DFT results

AFQMC on cohesion (with the RPA's size correction) gives AgSrTeF [P4/nmm, No. 129] an atomisation energy per atom calculated with AFQMC of 4.06 eV per atom and a correlation share of E$_{coh}$ of 34 %.